DFT results

According to r2SCAN+rVV10, FePSe (P2₁/c) has a volume of the unit cell (12 atoms) of 171.7 Å³ and a volume per atom of 14.31 Å³. At the r2SCAN meta-GGA level, ordered Ta₀.₂₅Nb₀.₇₅B (Pm3̄m) shows a unit cell volume of 97.48 Å³, a number of atoms in the cell of 8 and a volume per atom of 12.18 Å³. At the PET-MAD-S 1.6 (machine-learned potential) level, NaLi₂AsO₄ (Pmn2₁) shows a unit cell volume of 181.2 Å³ and a number of atoms in the cell of 16. At the r2SCAN meta-GGA level, CaCdAsH (P6₃mc) shows a unit cell volume (Z = 2) of 161.8 Å³.